According to r²SCAN, RaMnS3 (P6_3/mmc) has an electric field gradient Vzz at S of -9.66 ×10²¹ V/m², an asymmetry parameter η of the S EFG tensor of 0.17, a magnitude of the S quadrupole coupling constant of 16.2 MHz and a highest NQR transition frequency for S of 8.15 MHz. According to r2SCAN+U, MnV3O9 (C2/c) has an electric field gradient Vzz at Mn of -2.77 ×10²¹ V/m², an asymmetry parameter η of the Mn EFG tensor of 0.48, a magnitude of the Mn quadrupole coupling constant of 22.1 MHz and a highest NQR transition frequency for Mn of 6.37 MHz. According to r²SCAN, TaW2Mo3 (P4/mmm) has an electric field gradient Vzz at Ta of 3.75 ×10²¹ V/m², an asymmetry parameter η of the Ta EFG tensor of 0.00, a magnitude of the Ta quadrupole coupling constant of 287 MHz, a highest NQR transition frequency for Ta of 61.6 MHz, an electric field gradient Vzz at W of -2.33 ×10²¹ V/m² and an asymmetry parameter η of the W EFG tensor of 0.00. According to r²SCAN, TaW (Cmme) has an electric field gradient Vzz at Ta of 4.82 ×10²¹ V/m², an asymmetry parameter η of the Ta EFG tensor of 0.07, a magnitude of the Ta quadrupole coupling constant of 370 MHz, a highest NQR transition frequency for Ta of 79.2 MHz, an electric field gradient Vzz at W of 2.38 ×10²¹ V/m² and an asymmetry parameter η of the W EFG tensor of 0.72. According to r2SCAN+rVV10, Sr2MgAu3Sb4 (P-4m2) has an electric field gradient Vzz at Sr of 1.79 ×10²¹ V/m², an asymmetry parameter η of the Sr EFG tensor of 0.13, a magnitude of the Sr quadrupole coupling constant of 13.2 MHz, a highest NQR transition frequency for Sr of 2.19 MHz, an electric field gradient Vzz at Mg of -0.70 ×10²¹ V/m² and an asymmetry parameter η of the Mg EFG tensor of 0.00. At the r²SCAN level, Hf5O2 (C2/c) shows an electric field gradient Vzz at O of 0.75 ×10²¹ V/m², an asymmetry parameter η of the O EFG tensor of 0.78, a magnitude of the O quadrupole coupling constant of 0.467 MHz and a highest NQR transition frequency for O of 0.128 MHz. At the r2SCAN+rVV10 level, LiSr2InI6 (R3) shows an electric field gradient Vzz at Li of 0.00 ×10²¹ V/m², an electric field gradient Vzz at In of 0.36 ×10²¹ V/m², an asymmetry parameter η of the In EFG tensor of 0.00, a magnitude of the In quadrupole coupling constant of 6.69 MHz and a highest NQR transition frequency for In of 1.11 MHz. At the r2SCAN+U level, MgNiNpO6 (C2/c) shows an electric field gradient Vzz at Mg of 0.88 ×10²¹ V/m², an asymmetry parameter η of the Mg EFG tensor of 0.19, a magnitude of the Mg quadrupole coupling constant of 4.24 MHz, a highest NQR transition frequency for Mg of 1.26 MHz, an electric field gradient Vzz at Ni of -4.62 ×10²¹ V/m² and an asymmetry parameter η of the Ni EFG tensor of 0.06. At the r2SCAN+rVV10 level, C6H16Br2GeP2 (C2/c) shows an electric field gradient Vzz at Br of 20.4 ×10²¹ V/m², an asymmetry parameter η of the Br EFG tensor of 0.05, a magnitude of the Br quadrupole coupling constant of 153 MHz and a highest NQR transition frequency for Br of 76.3 MHz. At the r²SCAN level, K(IF5)2(HF2) (I4/mcm) shows an electric field gradient Vzz at K of 1.26 ×10²¹ V/m², an asymmetry parameter η of the K EFG tensor of 0.00, a magnitude of the K quadrupole coupling constant of 1.83 MHz, a highest NQR transition frequency for K of 0.917 MHz, an electric field gradient Vzz at H of 0.86 ×10²¹ V/m² and an asymmetry parameter η of the H EFG tensor of 0.00. At the r²SCAN level, LaScCu2As4 (P4mm) shows an electric field gradient Vzz at La of -0.01 ×10²¹ V/m², an electric field gradient Vzz at Sc of -0.04 ×10²¹ V/m², an electric field gradient Vzz at Cu of -1.02 ×10²¹ V/m², an asymmetry parameter η of the Cu EFG tensor of 0.84, a magnitude of the Cu quadrupole coupling constant of 5.44 MHz and a highest NQR transition frequency for Cu of 3.02 MHz. At the r2SCAN+rVV10 level, C15H14BrNO (C2) shows an electric field gradient Vzz at O of 13.3 ×10²¹ V/m², an asymmetry parameter η of the O EFG tensor of 0.33, a magnitude of the O quadrupole coupling constant of 8.23 MHz, a highest NQR transition frequency for O of 2.42 MHz, an electric field gradient Vzz at N of -7.42 ×10²¹ V/m² and an asymmetry parameter η of the N EFG tensor of 0.15. According to r²SCAN, barium magnesium orthosilicate (P6_3) has an electric field gradient Vzz at Mg of 0.88 ×10²¹ V/m², an asymmetry parameter η of the Mg EFG tensor of 0.85, a magnitude of the Mg quadrupole coupling constant of 4.22 MHz, a highest NQR transition frequency for Mg of 1.14 MHz, an electric field gradient Vzz at Si of 0.71 ×10²¹ V/m² and an asymmetry parameter η of the Si EFG tensor of 0.47. According to r²SCAN, YMgPd4Ga2 (R-3m) has an electric field gradient Vzz at Ga of 5.73 ×10²¹ V/m², an asymmetry parameter η of the Ga EFG tensor of 0.00, a magnitude of the Ga quadrupole coupling constant of 23.7 MHz and a highest NQR transition frequency for Ga of 11.8 MHz. At the r²SCAN level, ScHf3Ru4 (Pmmm) shows an electric field gradient Vzz at Sc of -0.48 ×10²¹ V/m², an asymmetry parameter η of the Sc EFG tensor of 0.24, a magnitude of the Sc quadrupole coupling constant of 2.56 MHz and a highest NQR transition frequency for Sc of 0.545 MHz. According to r²SCAN, Sc4In (I4/mmm) has an electric field gradient Vzz at In of -7.42 ×10²¹ V/m², an asymmetry parameter η of the In EFG tensor of 0.00, a magnitude of the In quadrupole coupling constant of 139 MHz and a highest NQR transition frequency for In of 23.1 MHz. At the r²SCAN level, YPd5Sn2 (Immm) shows an electric field gradient Vzz at Y of 7.48 ×10²¹ V/m², an asymmetry parameter η of the Y EFG tensor of 0.68, an electric field gradient Vzz at Sn of -23.1 ×10²¹ V/m² and an asymmetry parameter η of the Sn EFG tensor of 0.03. At the r2SCAN+rVV10 level, In2Sn2Se5 (C2/m) shows an electric field gradient Vzz at In of 12.7 ×10²¹ V/m², an asymmetry parameter η of the In EFG tensor of 0.69, a magnitude of the In quadrupole coupling constant of 238 MHz, a highest NQR transition frequency for In of 38.1 MHz, an electric field gradient Vzz at Sn of -7.57 ×10²¹ V/m² and an asymmetry parameter η of the Sn EFG tensor of 0.22. According to r²SCAN, NaBiCd2F8 (I4/mmm) has an electric field gradient Vzz at Na of -0.095 ×10²¹ V/m², an asymmetry parameter η of the Na EFG tensor of 0.00, a magnitude of the Na quadrupole coupling constant of 0.238 MHz, a highest NQR transition frequency for Na of 0.119 MHz, an electric field gradient Vzz at Bi of -2.05 ×10²¹ V/m² and an asymmetry parameter η of the Bi EFG tensor of 0.00. At the r2SCAN+rVV10 level, Ag2HgSI2 (Cmc21) shows an electric field gradient Vzz at I of 5.72 ×10²¹ V/m², an asymmetry parameter η of the I EFG tensor of 0.97, a magnitude of the I quadrupole coupling constant of 95.1 MHz and a highest NQR transition frequency for I of 25.3 MHz. According to r²SCAN, Zr2RhAu3 (P4mm) has an electric field gradient Vzz at Rh of -7.59 ×10²¹ V/m² and an asymmetry parameter η of the Rh EFG tensor of 0.00. At the r2SCAN+rVV10 level, Bi(SH)S (Pnma) shows an electric field gradient Vzz at Bi of -26.3 ×10²¹ V/m², an asymmetry parameter η of the Bi EFG tensor of 0.02, a magnitude of the Bi quadrupole coupling constant of 268 MHz, a highest NQR transition frequency for Bi of 44.7 MHz, an electric field gradient Vzz at H of 2.03 ×10²¹ V/m² and an asymmetry parameter η of the H EFG tensor of 0.03. At the r2SCAN+rVV10 level, RbScI4 (C2/c) shows an electric field gradient Vzz at Rb of -2.97 ×10²¹ V/m², an asymmetry parameter η of the Rb EFG tensor of 0.94, a magnitude of the Rb quadrupole coupling constant of 9.59 MHz, a highest NQR transition frequency for Rb of 5.46 MHz, an electric field gradient Vzz at Sc of 1.16 ×10²¹ V/m² and an asymmetry parameter η of the Sc EFG tensor of 0.29. According to r²SCAN, TiV2N (P4/nmm) has an electric field gradient Vzz at Ti of -1.66 ×10²¹ V/m², an asymmetry parameter η of the Ti EFG tensor of 0.51, a magnitude of the Ti quadrupole coupling constant of 9.94 MHz, a highest NQR transition frequency for Ti of 2.07 MHz, an electric field gradient Vzz at N of -1.08 ×10²¹ V/m² and an asymmetry parameter η of the N EFG tensor of 0.24. According to r2SCAN+rVV10, HgCdTe2 (P3m1) has an electric field gradient Vzz at Cd of 0.55 ×10²¹ V/m² and an asymmetry parameter η of the Cd EFG tensor of 0.00. According to r²SCAN, Ca2Ni4As3P (P-4m2) has an electric field gradient Vzz at Ca of 0.28 ×10²¹ V/m², an asymmetry parameter η of the Ca EFG tensor of 0.16, a magnitude of the Ca quadrupole coupling constant of 0.273 MHz, a highest NQR transition frequency for Ca of 0.058 MHz, an electric field gradient Vzz at P of -5.00 ×10²¹ V/m² and an asymmetry parameter η of the P EFG tensor of 0.00. According to r²SCAN, La5Ti2O12 (C2/m) has an electric field gradient Vzz at Ti of -4.54 ×10²¹ V/m², an asymmetry parameter η of the Ti EFG tensor of 0.82, a magnitude of the Ti quadrupole coupling constant of 27.1 MHz and a highest NQR transition frequency for Ti of 5.39 MHz. At the r²SCAN level, strontium monofluorophosphate (P2_1/c) shows an electric field gradient Vzz at Sr of -5.45 ×10²¹ V/m², an asymmetry parameter η of the Sr EFG tensor of 0.59, a magnitude of the Sr quadrupole coupling constant of 40.2 MHz, a highest NQR transition frequency for Sr of 6.50 MHz, an electric field gradient Vzz at P of 9.11 ×10²¹ V/m² and an asymmetry parameter η of the P EFG tensor of 0.16. At the r²SCAN level, Ti4PdCu (Cmmm) shows an electric field gradient Vzz at Pd of -5.36 ×10²¹ V/m², an asymmetry parameter η of the Pd EFG tensor of 0.07, a magnitude of the Pd quadrupole coupling constant of 85.6 MHz, a highest NQR transition frequency for Pd of 25.7 MHz, an electric field gradient Vzz at Cu of -3.72 ×10²¹ V/m² and an asymmetry parameter η of the Cu EFG tensor of 0.05. At the r²SCAN level, WRhPt2 (I-4m2) shows an electric field gradient Vzz at W of 1.95 ×10²¹ V/m², an asymmetry parameter η of the W EFG tensor of 0.00, an electric field gradient Vzz at Rh of -1.55 ×10²¹ V/m² and an asymmetry parameter η of the Rh EFG tensor of 0.00. At the r²SCAN level, Ti2Mn2CoRhGe2 (P-4m2) shows an electric field gradient Vzz at Ti of 0.71 ×10²¹ V/m², an asymmetry parameter η of the Ti EFG tensor of 0.88, a magnitude of the Ti quadrupole coupling constant of 4.27 MHz, a highest NQR transition frequency for Ti of 0.839 MHz, an electric field gradient Vzz at Co of -0.50 ×10²¹ V/m² and an asymmetry parameter η of the Co EFG tensor of 0.00. According to r²SCAN, calcium sulphosilicate (Pnma) has an electric field gradient Vzz at Si of 1.56 ×10²¹ V/m², an asymmetry parameter η of the Si EFG tensor of 0.52, an electric field gradient Vzz at S of -0.75 ×10²¹ V/m², an asymmetry parameter η of the S EFG tensor of 0.72, a magnitude of the S quadrupole coupling constant of 1.26 MHz and a highest NQR transition frequency for S of 0.680 MHz.